Simulation summary

Q: What does DFT (r2SCAN) give for Hf4N5 [#87]?
A: The convex hull distance ΔE_hull is 32 meV atom⁻¹, the cohesive energy of the solid is 7.34 eV atom⁻¹, the D(EF) is 0.16 per eV per atom, the unrenormalised electronic heat capacity coefficient is 3.42 mJ/(mol K²), the density is 11.53 g/cc and the DFT+SOC formation energy is -1.851 eV atom⁻¹.

Q: What does DFT (r2SCAN) give for Rh2Pd3Pt3 [Pmmm]?
A: The convex hull distance ΔE_hull is 49 meV atom⁻¹, the cohesive energy of the solid is 5.01 eV atom⁻¹, the D(EF) is 1.32 per eV per atom, the unrenormalised electronic heat capacity coefficient is 24.96 mJ/(mol K²), the density is 15.54 g/cc and the DFT+SOC formation energy is 0.009 eV atom⁻¹.

Task: estimate the DFT (r2SCAN) result for YMnNiC2 [#119].
Answer: convex hull distance ΔE_hull 255 meV atom⁻¹, cohesive energy of the solid 5.57 eV atom⁻¹, D(EF) 0.43 per eV per atom, unrenormalised electronic heat capacity coefficient 5.00 mJ/(mol K²) and density 6.63 g/cc

Task: estimate the PBEsol+DMFT result for Ru3Co2Si5 [#166].
Answer: Sommerfeld coefficient 37.35 mJ/(mol K²)

Q: What does DFT (r2SCAN) give for GeSiS4 [#82]?
A: The heat capacity Cv at 50 K is 30.0 J/(mol K), the heat capacity Cv at 100 K is 65.4 J/(mol K), the heat capacity Cv at 200 K is 107.4 J/(mol K), the heat capacity Cv at 298 K is 126.6 J/(mol K), the heat capacity Cv at 600 K is 142.8 J/(mol K) and the heat capacity Cv at 1000 K is 147.0 J/(mol K).

Q: What does PBEsol+DMFT give for a (100)-oriented slab of Pt8Al (≈8-Å-thick layer, film plane {110} in the underlying cubic frame, outermost Pt exchanged for Ni)?
A: The Sommerfeld coefficient is 87.219 mJ/(mol K²).

Q: What does PBEsol+DMFT give for LiTiTe2(11-20) surface [#164] (9.7 Å thin film)?
A: The Sommerfeld coefficient is 8.524 mJ/(mol K²).

Q: What does DFT (r2SCAN) give for ScPdPtCu [#119]?
A: The convex hull distance ΔE_hull is 33 meV atom⁻¹, the cohesive energy of the solid is 5.24 eV atom⁻¹, the D(EF) is 0.28 per eV per atom, the unrenormalised electronic heat capacity coefficient is 2.64 mJ/(mol K²), the density is 11.19 g/cc and the DFT+SOC formation energy is -0.798 eV atom⁻¹.

Q: What does DFT (r2SCAN) give for Hf3Cu4Sn2 [#189]?
A: The convex hull distance ΔE_hull is 62 meV atom⁻¹, the cohesive energy of the solid is 4.79 eV atom⁻¹, the D(EF) is 0.35 per eV per atom, the unrenormalised electronic heat capacity coefficient is 7.38 mJ/(mol K²), the density is 10.99 g/cc and the DFT+SOC formation energy is -0.214 eV atom⁻¹.

Task: estimate the r²SCAN, harmonic, at constant volume result for Sc7ZrV7O28(CO4) [Fmm2].
Answer: harmonic vibrational heat capacity at 298 K calculated with r2SCAN 854 J/(mol K)

Q: What does DFT (r2SCAN) give for SrPdPtAl5 [Imm2]?
A: The convex hull distance ΔE_hull is 12 meV atom⁻¹, the cohesive energy of the solid is 4.46 eV atom⁻¹, the D(EF) is 0.29 per eV per atom, the unrenormalised electronic heat capacity coefficient is 5.36 mJ/(mol K²), the density is 5.74 g/cc and the DFT+SOC formation energy is -0.760 eV atom⁻¹.

Q: What does r²SCAN, harmonic, at constant volume give for BaAgIn4 [#63] (element: In)?
A: The harmonic vibrational heat capacity at 298 K calculated with r2SCAN is 147.6 J/(mol K).